DFT results

| crystal | symmetry | system | functional | remark | result |
|---|---|---|---|---|---|
| LaPd$_{6}$Sn | Fm$\bar{3}$m, no. 225 | - | LDA | - | formation enthalpy -0.65 eV per atom |
| Ni3PtSi4 | P21/m | - | r2SCAN | - | mean Bader effective charge Q$_{B}$ of Ni -0.42 e; mean Bader effective charge Q$_{B}$ of Pt -1.47 e; mean Bader effective charge Q$_{B}$ of Si 0.68 e |
| wurtz-kesterite Li$_{2}$ZnSnSe$_{4}$ | - | n-type carriers | HSE06 + SOC | - | Seebeck coefficient S at T = 300 K and doping concentration 1e+18 cm⁻³ -345 uV/K; Seebeck coefficient S at T = 300 K and doping concentration 1e+19 cm⁻³ -165 uV/K; Seebeck coefficient S at T = 300 K and doping concentration 1e+20 cm⁻³ -87 uV/K; Seebeck coefficient S at T = 300 K and doping concentration 1e+21 cm⁻³ -49 uV/K |
| Ti4AuC2P | P-6m2 | - | r2SCAN | - | bulk modulus B$_{0}$ 180 GPa |
| IrSb2 | P21/c | - | r2SCAN | - | mean onsite force constant of the iridium atoms 246 N/m; mean onsite force constant of the antimony atoms 193 N/m |
| HfNi2Si2 on ZnS(110) | - | - | r2SCAN | - | specific interfacial energy 0.89 J/m2 |
| Ti$_{8}$CN$_{7}$ | Fm$\bar{3}$m, no. 225 | neutral V$_{\mathrm{C}}$, in the carbon-rich limit | r2SCAN | - | formation enthalpy 1.34 eV |
| A-site-ordered perovskite NaCu$_{3}$Ru$_{4}$O$_{12}$ | - | - | r2SCAN+U | - | electronic DOS at the Fermi energy 0.26 per eV per atom |
| Tl$_{2}$Mn$_{3}$Se$_{4}$ | Fmmm, no. 69 | - | PBEsol | not the ground state | largest local spin magnetic moment μ$_{spin}$ 2.929 μ_B |
| zinc-blende ZnSe | F-43m | - | DD-r2SCANH with spin-orbit coupling | - | offset of the lowest direct gap above the band gap computed with DD-r²SCANH 0.00 eV |
| Mg$_{6}$PtAg$_{5}$ | Cmmm, no. 65 | - | r2SCAN | - | width of the hyperbolic region 0.00 eV; average imaginary part of the interband relative permittivity (800–2500 nm) 21 |
| C$_{4}$H$_{16}$CaCl$_{2}$N$_{8}$O$_{4}$ | P2$_{1}$/c, no. 14 | - | r2SCAN+rVV10 | - | mean Bader effective charge Q$_{B}$ of Ca 1.65 e; mean Bader effective charge Q$_{B}$ of C 2.04 e; mean Bader effective charge Q$_{B}$ of O -1.32 e; mean Bader effective charge Q$_{B}$ of N -1.31 e; mean Bader effective charge Q$_{B}$ of H 0.47 e; mean Bader effective charge Q$_{B}$ of Cl -0.79 e |